Computed values

Q: What does DFT-r2SCAN give for orthorhombic BeCdS2 (space group Pmc2_1, No. 26)?
A: The root mean square displacement (RMSD) of S along the crystallographic a axis at 298 K is 0.094 Å, the S rms displacement from equilibrium along b, ⟨u_b²⟩^(1/2), at 298 K is 0.088 Å and the square root of the c-axis mean-square displacement (MSD) of S at 298 K is 0.088 Å.

Task: estimate the DFT-r2SCAN result for orthorhombic ClO4Sr2V (space group Pbcm, No. 57).
Answer: root mean square displacement (RMSD) of O along the crystallographic a axis at 298 K 0.099 Å, O rms displacement from equilibrium along b, ⟨u_b²⟩^(1/2), at 298 K 0.097 Å, square root of the c-axis mean-square displacement (MSD) of O at 298 K 0.104 Å, root mean square displacement (RMSD) of Cl along the crystallographic a axis at 298 K 0.141 Å, Cl rms displacement from equilibrium along b, ⟨u_b²⟩^(1/2), at 298 K 0.166 Å and square root of the c-axis mean-square displacement (MSD) of Cl at 298 K 0.108 Å

Task: estimate the r2SCAN+rVV10 result for SrLaAgSe3 (space group Pnma).
Answer: root mean square displacement (RMSD) of La along the crystallographic a axis at 298 K 0.090 Å, La rms displacement from equilibrium along b, ⟨u_b²⟩^(1/2), at 298 K 0.082 Å, square root of the c-axis mean-square displacement (MSD) of La at 298 K 0.107 Å, root mean square displacement (RMSD) of Se along the crystallographic a axis at 298 K 0.106 Å, Se rms displacement from equilibrium along b, ⟨u_b²⟩^(1/2), at 298 K 0.098 Å and square root of the c-axis mean-square displacement (MSD) of Se at 298 K 0.101 Å

Task: estimate the DFT-r2SCAN result for orthorhombic AgCrS4Sn (space group Imma, No. 74).
Answer: root mean square displacement (RMSD) of Sn along the crystallographic a axis at 298 K 0.099 Å, Sn rms displacement from equilibrium along b, ⟨u_b²⟩^(1/2), at 298 K 0.084 Å, square root of the c-axis mean-square displacement (MSD) of Sn at 298 K 0.087 Å, root mean square displacement (RMSD) of S along the crystallographic a axis at 298 K 0.088 Å, S rms displacement from equilibrium along b, ⟨u_b²⟩^(1/2), at 298 K 0.088 Å and square root of the c-axis mean-square displacement (MSD) of S at 298 K 0.088 Å

Task: estimate the r2SCAN+rVV10 result for monoclinic AuCl4Tl (space group C2/c, No. 15).
Answer: root mean square displacement (RMSD) of Tl along the crystallographic a axis at 298 K 0.213 Å, Tl rms displacement from equilibrium along b, ⟨u_b²⟩^(1/2), at 298 K 0.178 Å, square root of the c-axis mean-square displacement (MSD) of Tl at 298 K 0.183 Å, root mean square displacement (RMSD) of Au along the crystallographic a axis at 298 K 0.174 Å, Au rms displacement from equilibrium along b, ⟨u_b²⟩^(1/2), at 298 K 0.133 Å and square root of the c-axis mean-square displacement (MSD) of Au at 298 K 0.128 Å

Q: What does DFT-r2SCAN give for orthorhombic CuS2Y (space group P2_12_12_1, No. 19)?
A: The root mean square displacement (RMSD) of Y along the crystallographic a axis at 298 K is 0.088 Å, the Y rms displacement from equilibrium along b, ⟨u_b²⟩^(1/2), at 298 K is 0.096 Å, the square root of the c-axis mean-square displacement (MSD) of Y at 298 K is 0.089 Å, the root mean square displacement (RMSD) of Cu along the crystallographic a axis at 298 K is 0.145 Å, the Cu rms displacement from equilibrium along b, ⟨u_b²⟩^(1/2), at 298 K is 0.127 Å and the square root of the c-axis mean-square displacement (MSD) of Cu at 298 K is 0.120 Å.

Q: What does DFT-r2SCAN give for tetragonal N2O5Zr4 (space group I4cm, No. 108)?
A: The square root of the c-axis mean-square displacement (MSD) of Zr at 298 K is 0.057 Å, the r.m.s. amplitude of thermal vibration of Zr transverse to the c-axis at T = 298 K is 0.056 Å, the square root of the c-axis mean-square displacement (MSD) of O at 298 K is 0.068 Å, the r.m.s. amplitude of thermal vibration of O transverse to the c-axis at T = 298 K is 0.070 Å, the square root of the c-axis mean-square displacement (MSD) of N at 298 K is 0.063 Å and the r.m.s. amplitude of thermal vibration of N transverse to the c-axis at T = 298 K is 0.063 Å.

Task: estimate the DFT-r2SCAN result for tetragonal GeNi2SbTi2 (space group I-42d, No. 122).
Answer: square root of the c-axis mean-square displacement (MSD) of Sb at 298 K 0.065 Å and r.m.s. amplitude of thermal vibration of Sb transverse to the c-axis at T = 298 K 0.063 Å